DFT results

| crystal | symmetry | system | theory | result | measured |
|---|---|---|---|---|---|
| spinel ZnCr2S4 | Fd-3m | - | PBE | crystallographic density D<sub>x</sub> 3.94 g/cm³; ΔE vs. competing phases -19 meV atom⁻¹; E<sub>coh</sub> 3.86 eV/atom | density = 4.045 g/cm³ (kalininite, spinel, natural mineral with minor Cu, V and Sb, calculated from X-ray cell) |
| Tl<sub>2</sub>TeSe<sub>4</sub> | No. 12 | - | G0W0 with spin-orbit coupling | calculated band-gap energy 0.94 eV | - |
| NbCoB | P-62m | no spin | r2SCAN | formation energy per atom -0.50 eV/atom | - |
| ZrNbC | No. 160 | - | PET-MAD-S 1.6 (machine-learned potential) | C<sub>11</sub> 235.7 GPa; C<sub>12</sub> 123.2 GPa; C<sub>13</sub> 74.20 GPa; C<sub>33</sub> 218.7 GPa; C<sub>44</sub> -138.8 GPa | - |
| FrIF | No. 166 | - | r2SCAN+rVV10 | formation energy per atom -1.88 eV/atom | - |
| CeCo2P2 | I4/mmm | - | r2SCAN | net magnetization 0.00 μB/atom | - |
| C15 LuCo<sub>2</sub> | - | - | r2SCAN | calculated band-gap energy 0.00 eV | band gap = 0 eV (a metal, no gap) |
| LiCu<sub>2</sub>PS<sub>4</sub> | No. 31 | - | PBE | mean atomic volume 18.3 Å³ per atom | - |